compound  space group  theory  remark  result
SbAsTe₃  #62  r2SCAN+rVV10  -  magnetic moment 0.00 μB per formula unit
CdCu₃SnSiO₈  #160  PBE  another spin order may be lower  net magnetisation 3.00 μB per formula unit
KLiBe₂F₆  #15  r2SCAN+rVV10  -  total magnetic moment per formula unit 0.00 μB
Mn₃NiN  #123  r2SCAN  -  net moment per formula unit 9.68 μB
BaSrBiSbO₆  #146  r2SCAN  -  total magnetic moment 0.00 μB/formula unit
K₂NaLi₃Ni₂O₄  #21  HISS  another spin order may be lower  net magnetisation 2.00 μB per formula unit
Ag2NiO2  R-3m  rev-vdW-DF2  other calculations of this phase find no net moment  net magnetisation 0.59 μB per formula unit
HfSnSe4  P4122  r2SCAN  -  magnetic moment 0.00 μB per formula unit
Tc₂FeP₄  #12  PBEsol  -  net moment 0.58 μB/formula unit
La₂CoHfO₆  #123  RPBE  doubtful  net magnetic moment 0.47 μB/formula unit
AgCd₈In₁₅Br₃₂  #8  HSEsol  -  magnetic moment 0.00 μB/formula unit
AgCuPtO4  C2/m  r2SCAN  -  magnetic moment per formula unit 0.00 μB
Li₄Ba₃Si₂N₆  #12  r2SCAN+rVV10  -  net magnetic moment 0.00 μB/formula unit
Yb2Th8Co5Ni3  Pmm2  r2SCAN+rVV10  -  net magnetic moment 0.00 μB per formula unit
Sr₆ScAl(BO₃)₆  #148  r2SCAN  -  magnetic moment 0.00 μB per formula unit
ScHfRu₂  #225  r2SCAN  -  magnetic moment per formula unit 0.00 μB
TaNiAl  #38  r2SCAN  the magnetic order is undecided  total spin moment 0.00 μB per formula unit
Fe2NCl  P3m1  PBE  another spin order may be lower  magnetic moment per formula unit 4.31 μB
RuCo₃Ni₂Cu₂  #2  vdW-DF2  another spin order may be lower  magnetic moment 5.51 μB/formula unit
CoBi2GeO6  R3  LDA  another spin order may be lower  net magnetic moment 3.0 μB per formula unit
Zr₂Au  #139  r2SCAN  -  magnetic moment 0.00 μB/formula unit
MoMnGaC  P-3m1  HISS  another spin order may be lower  total spin moment 3.32 μB per formula unit
Hf₂₆Ta₄Mo₂C₁₉N₁₃  #123  r2SCAN  -  total magnetic moment 0.00 μB per formula unit
SrLaAlTiO₆  #146  HSE06  -  magnetic moment 0.00 μB per formula unit